## orthorhombic hafnium oxide (space group Pca2_1, no. 29), interstitial As atom (As_i), in the growth environment that most promotes this defect
r2SCAN with HSE06 band edges results
formation energy with Fermi level at valence band top (charge +5): -5.69 eV
formation energy with Fermi level at valence band top (charge +1): 3.99 eV
formation energy with Fermi level at valence band top (charge 0): 7.93 eV
formation energy with Fermi level at valence band top (charge -1): 11.20 eV

## orthorhombic MnYbBaSe3 (space group Cmcm, no. 63)
r2SCAN+rVV10 results
nearest neighbours (Mn–Se): 2.48 Å
nearest neighbours (Yb–Se): 2.86 Å
nearest neighbours (Ba–Se): 3.28 Å